Simulation summary

RuLa2Ge (Amm2, orthorhombic) by rMS-RPBEl => near-Fermi-level density of states (DOS, window half-width ≈ 0.2 eV) 0.647 states/eV per atom, mean Fermi velocity ⟨vF⟩ 3.506 10⁵ m/s